Simulation summary

- Cs3CdCl5 in I4/mcm: r2SCAN+rVV10 298 K rms displacement ⟨u_c²⟩^(1/2) of cesium atoms 0.190 angstrom, Cs RMS displacement ⊥ c at 298 K 0.161 angstrom, 298 K rms displacement ⟨u_c²⟩^(1/2) of cadmium atoms 0.136 angstrom, Cd RMS displacement ⊥ c at 298 K 0.173 angstrom, 298 K rms displacement ⟨u_c²⟩^(1/2) of chlorine atoms 0.201 angstrom, Cl RMS displacement ⊥ c at 298 K 0.191 angstrom
- ruthenium(III) bromide in #59: r2SCAN + spin-orbit coupling (remark: The undoped crystal's own electrons and holes change the coefficient by 10 μV/K or more up to 10²⁰ per cm³ at 300 K, up to 10²¹ at 600 K and up to 10²¹ at 900 K, and the second set's often at heavier doping and lower temperature too. Those values, of which some even have their sign reversed, hang on the gap, and on giving electrons and holes the same relaxation time. r2SCAN usually makes a gap too narrow. HSE06 gives these bands a gap of 1.11 eV; The holes are so heavy that they may hop rather than move in bands, which the calculation assumes) ratio of a-axis electrical conductivity to relaxation time at room temperature without doping 0.84 ×10¹⁸ per Ω m s, ratio of a-axis electrical conductivity to relaxation time at 600 K without doping 7.9 ×10¹⁸ per Ω m s, ratio of a-axis electrical conductivity to relaxation time at 900 K without doping 18 ×10¹⁸ per Ω m s
- NiPNO5 in Pmn21: r2SCAN+U+rVV10 hole effective mass along c 7.9 m0, hole effective mass along the a axis 27 m0
- As1 Nb1 Sb1 Ta1 in #25: SCAN (remark: doubtful: it includes the strain energy of another functional's geometry) enthalpy of formation -0.33 eV/atom
- Cl7 Nb3 Se5 in #11: r2SCAN+rVV10 elastic constant C44 18.8 GPa, elastic constant C55 11.6 GPa, elastic constant C66 12.9 GPa, elastic constant C15 0.4 GPa, elastic constant C25 4.5 GPa, elastic constant C35 5.6 GPa
- C2 Cs2 Cu1 O6 in #43: r2SCAN electron effective mass m_n* (density of states) 12 m0, electron effective density of states (Nc) at room temperature 1e+21 cm⁻³, gap to the next-higher conduction band in the same spin channel 2.91 eV, effective mass of holes 6.9 m0, hole density-of-states effective mass 7.9 m0, effective valence band density of states (300 K) 5.6e+20 cm⁻³
- Ag5In2Sn2 in P-1: r2SCAN density of states at the Fermi energy 0.29 per eV per atom
- NaHS in I4/m, +1.2% biaxial strain in the (001) plane: PBEsol (remark: without LO-TO splitting) highest-frequency Γ mode without LO–TO splitting 2332 cm-1
- Li1 Pa1 S4 Zr1 in #74: r2SCAN enthalpy of formation -1.79 eV/atom
- BaMg3(CO3)4 in R32, Mg on Ba's site, in the growth that favours it most: r2SCAN with HSE06 band edges (remark: further charges may be stable; Its formation energy is below zero at every Fermi level, so either the crystal takes up this defect in bulk, or a competing phase that would limit it isn't listed) E_form (E_F at midgap) -0.49 eV
- lanthanum oxysulfate in #15, N-for-O substitution (N(O)), site 8f at 0.09 0.37 0.79: r2SCAN with HSE06 band edges 0–0 transition energy for electron capture starting from charge state 0 4.91 eV, structural relaxation energy after a defect of charge 0 captures an electron 1.22 eV, average phonon energy for electron capture in charge state 0 84 meV, lower bound on the electron–phonon coupling strength (Huang–Rhys S) for electron capture at defect charge 0 14.6, classical CC-diagram barrier to nonradiative electron trapping by a defect of charge 0 2.80 eV, vertical emission energy for radiative electron capture by the 0 state 3.69 eV
- Co2 Zn1 Zr2 in #127, (211) face: r2SCAN specific surface energy 1.88 J m-2